Computed values

With r²SCAN, we obtain for La4ScGa5 [P4/mmm] a plasma frequency of 3.24 eV, a rms Fermi velocity of 4.74 ×10⁵ m/s, a resistivity times mean free path of 26.4 ×10⁻¹⁶ Ω m², a lowest plasma frequency of 2.38 eV, a highest plasma frequency of 3.60 eV and a resistivity times mean free path along best axis of 21.4 ×10⁻¹⁶ Ω m². With r²SCAN, we obtain for Ta5Mo4Rh [P4/mmm] a plasma frequency of 4.88 eV, a rms Fermi velocity of 5.32 ×10⁵ m/s, a resistivity times mean free path of 12.1 ×10⁻¹⁶ Ω m², a lowest plasma frequency of 3.99 eV, a highest plasma frequency of 5.27 eV and a resistivity times mean free path along best axis of 10.3 ×10⁻¹⁶ Ω m². With r²SCAN, we obtain for Rh4 Sn3 Sr2 Zn1 [#115] a plasma frequency of 3.78 eV, a rms Fermi velocity of 5.21 ×10⁵ m/s, a resistivity times mean free path of 18.3 ×10⁻¹⁶ Ω m², a lowest plasma frequency of 3.04 eV, a highest plasma frequency of 4.10 eV and a resistivity times mean free path along best axis of 15.5 ×10⁻¹⁶ Ω m². Calculations on Au3 N2 Sc7 [#65] with r²SCAN yield a plasma frequency of 2.35 eV, a rms Fermi velocity of 2.03 ×10⁵ m/s, a resistivity times mean free path of 21.9 ×10⁻¹⁶ Ω m², a lowest plasma frequency of 1.52 eV, a highest plasma frequency of 3.00 eV and a resistivity times mean free path along best axis of 14.3 ×10⁻¹⁶ Ω m².